Calculated properties

* ordered CsSnBr2.5I0.5 (Amm2, No. 38): SevenNet-l3i5 (machine-learned potential) unit cell volume 840.9 Å³, number of atoms in the cell 20
* HfTaSi2 (hafnium tantalum silicide) (Cmmm, No. 65): PBE unit cell volume 133.6 Å³, number of formula units Z 2
* WSi5C6 (C222, No. 21): GFN1-xTB (tight binding) conventional cell volume 284.9 Å³, number of atoms in the cell 24
* ordered In0.5Ga0.5Al2N2P (Cm, No. 8): PBEsol conventional cell volume 344.8 Å³, number of atoms in the cell 24